* InSn2Sb (No. 122): r²SCAN+rVV10 formation enthalpy 0.01 eV per atom
* LiMn5Cl12 (C2/m): r²SCAN+U+rVV10 formation enthalpy -1.59 eV per atom
* CsInTe2 (No. 15): RPBE formation enthalpy -0.78 eV per atom
* Li2MgH4 (No. 139): r²SCAN formation enthalpy -0.25 eV per atom
* MoSeF7 (No. 2): r²SCAN+U+rVV10 formation enthalpy -2.19 eV per atom
* In2NpSbO8 (No. 65): r²SCAN formation enthalpy -2.18 eV per atom
* La3Pt2P4 (No. 12): r²SCAN formation enthalpy -1.39 eV per atom
* BiTa2O6F (No. 74): r²SCAN+rVV10 formation enthalpy -2.73 eV per atom
* CsFe2Sb2 (No. 139): optB88-vdW (remark: doubtful: it includes the strain energy of another functional's geometry) formation enthalpy -0.08 eV per atom
* Sc4RuPd2In (R-3m): r²SCAN formation enthalpy -0.74 eV per atom
* Er2Mo2O7 (I41/a): r²SCAN+U formation enthalpy -2.99 eV per atom
* Fe4NiIr7 (No. 164): r²SCAN formation enthalpy -0.05 eV per atom